Calculated properties

At the r2SCAN level, hexagonal HfZrSnN [P-6m2] shows an unscreened plasma frequency of 5.44 eV, a Fermi velocity v<sub>F</sub> (rms) of 6.75 ×10⁵ m/s, a ρ<sub>0λ</sub> product of 12.2 ×10⁻¹⁶ Ω m², a minimum plasma frequency of 3.12 eV, a ħω_p (max) of 6.28 eV and a ρλ along the most favorable axis of 9.34 ×10⁻¹⁶ Ω m². At the r2SCAN+SOC level, holes in Cu2CdGeTe2S2 [Fmm2] (remark: The undoped crystal's own electrons and holes change the coefficient by 10 μV/K or more up to 10¹⁸ per cm³ at 300 K, up to 10¹⁹ at 600 K and up to 10²⁰ at 900 K, and the second set's often at heavier doping and lower temperature too. Those values, of which some even have their sign reversed, hang on the gap, and on giving electrons and holes the same relaxation time. r2SCAN usually makes a gap too narrow. HSE06 gives these bands a gap of 0.72 eV) shows a maximum power factor divided by relaxation time at 300 K of 17 ×10¹⁰ W/(m K² s), a maximum power factor divided by relaxation time at 600 K of 41 ×10¹⁰ W/(m K² s) and a maximum power factor divided by relaxation time at 900 K of 59 ×10¹⁰ W/(m K² s). According to r2SCAN with HSE06 band edges, W on Sb's site in ScGeSbO6 [P42nm] has a number of unpaired spins in charge state +1 of 0.00 and a number of unpaired spins in charge state 0 of 1. According to r2SCAN+rVV10, rhombohedral La<sub>8</sub>GeBi<sub>3</sub>Te<sub>4</sub> [R-3m] has a Ge-site V<sub>zz</sub> of 0.93 ×10²¹ V/m², an EFG asymmetry (Ge) of 0.00, a magnitude of the Ge quadrupole coupling constant of 4.42 MHz, a highest NQR transition frequency for Ge of 0.737 MHz, a Bi-site V<sub>zz</sub> of 4.32 ×10²¹ V/m² and an EFG asymmetry (Bi) of 0.51. At the r2SCAN level, Cu3TaS2Te2 [Cmm2] shows a theoretical density of 6.087 g/cm³, an average nearest-neighbor distance ⟨d<sub>NN</sub>⟩ of 2.396 Å, a unit-cell parameter a of 7.975 Å, a unit-cell edge length b of 8.301 Å, a c-axis length of 5.694 Å and an average of the 2 shortest interatomic distances from the Ta site of 2.306 Å. According to HSE06, Cs2SeBr4 [I4/mmm] has a theoretical smallest direct gap of 2.95 eV and a theoretical SOC-corrected band gap of 2.88 eV. According to HSE06, tetragonal SnHfSe<sub>4</sub> [P-42c] has a theoretical band gap of 0.6 eV. According to r2SCAN+rVV10, monoclinic Cu<sub>3</sub>(TeO<sub>3</sub>)<sub>2</sub>Br<sub>2</sub> [C2/m] (300 K) has a lattice thermal conductivity of 1.9 W/mK, a κ<sub>L</sub> (isotopically pure) of 1.9 W/mK, a lattice thermal conductivity at a crystallite size of 100 nm of 1.5 W/mK, a phonon thermal diffusivity of 0.98 mm²/s, an isochoric volumetric heat capacity of 1.96 MJ/(m³ K) and a mode-heat-capacity-weighted average anharmonic linewidth as a percentage of frequency of 4.7.